{"formula": "NiCoV4O12", "sg": "C2", "xc": "r2SCAN+U, with HSE06's ε∞", "maximum thickness-extensional electromechanical coupling k_t² [%]": 0.1, "maximum piezoelectric voltage constant g_33 [mV m/N]": 10.4, "maximum energy harvesting figure of merit e31,f²/ε [GPa]": 0.1, "max. thickness-shear k² [%]": 0.1}